r²SCAN+rVV10, averaged at 300 K gives beta-ZrNCl a mean hole mass of 1.11 mₑ. PET-OMat-S (machine-learned potential) gives MoHfC in #156 a formation energy of -0.5 eV per atom. optB86b-vdW gives Au₃Na₂KP₂ in #166 a magnetic moment of 0.0 μB per atom. LDA predicts that a neutral Se vacancy in a sheet of NbSe2 (36-atom cell) has a work function of 5.6 eV.